DFT results

Ca₃O₆W in C2/m, No. 12 by HSEsol → conventional cell volume 255.2 Å³, number of atoms in the cell 20
LaMg₂ in I4₁/amd, No. 141 by PBE → conventional cell volume (12 atoms) 338.9 Å³
CoFeMnNi₉ in P4mm, No. 99 by PBE → conventional cell volume 133.9 Å³, number of formula units Z 1
Co₂Fe₈Pt in C2/m, No. 12 by PBEsol → conventional cell volume 254.7 Å³, number of formula units Z 2
paraelectric hexagonal YMnO3 in P63/mmc by PBE → conventional cell volume (Z = 2) 127.5 Å³, volume per atom 12.75 Å³
Bf-BTi by HSE06 → conventional cell volume (Z = 4) 83.52 Å³
Cu2ZnSiSeS3 in P1 by HSE06 → conventional cell volume (Z = 1) 152.7 Å³
CrMoO₆V in Cmmm, No. 65 by r2SCAN+U → conventional cell volume (Z = 4) 371.9 Å³
hcp Pt by MS2 → conventional cell volume 30.05 Å³, number of atoms in the cell 2
MgYIr2Ga2 in P-3m1 by rev-vdW-DF2 → conventional cell volume (6 atoms) 105.8 Å³, volume per atom 17.64 Å³
As₅BGa₂In₂ in R3m, No. 160 by MACE-MPA-0 (machine-learned potential) → conventional cell volume (hexagonal axes, Z = 3) 725.7 Å³, volume per atom 24.19 Å³
TlAgZn2Se4 in I-42m by r2SCANh → conventional cell volume 410.6 Å³, number of formula units Z 2, volume per atom 25.66 Å³
GeTe₄Zr in Cmc2₁, No. 36 by HSE06 → conventional cell volume (24 atoms) 741.8 Å³
Ge₄NiPt₄Ru in Amm2, No. 38 by PET-OMat-S (machine-learned potential) → conventional cell volume 316.0 Å³, number of atoms in the cell 20
BaInRh in P2₁/c, No. 14 by r2SCAN+rVV10 → conventional cell volume (12 atoms) 342.8 Å³
Zr2AsTe in P63/mmc by r2SCAN → conventional cell volume 181.8 Å³, number of atoms in the cell 8, volume per atom 22.73 Å³
NbSi₈VW₂ in P4/mmm, No. 123 by BEEF-vdW → conventional cell volume 163.9 Å³, number of formula units Z 1
C₅Ti₆ in C2/m, No. 12 by r2SCAN → conventional cell volume 244.2 Å³, number of formula units Z 2
rhombohedral Sb in R-3m by vdW-DF2 (remark: doubtful: it relaxed to a cell whose proportions differ from the given one's by over 8%) → conventional cell volume (hexagonal axes, 6 atoms) 230.2 Å³
MgNNa in Pnma, No. 62 by r2SCAN → conventional cell volume 153.7 Å³, number of atoms in the cell 12
As₂Ba₃ in P-3m1, No. 164 by rev-vdW-DF2 → conventional cell volume (5 atoms) 195.0 Å³
RbBiTe2 in R-3m by vdW-DF2 → conventional cell volume (hexagonal axes, 12 atoms) 518.8 Å³, volume per atom 43.24 Å³
CrIr₃ in R-3m, No. 166 by PBEsol → conventional cell volume (hexagonal axes, 12 atoms) 161.6 Å³
antiperovskite Co3SnC in Pm-3m by r2SCAN → conventional cell volume 55.95 Å³, number of formula units Z 1, volume per atom 11.19 Å³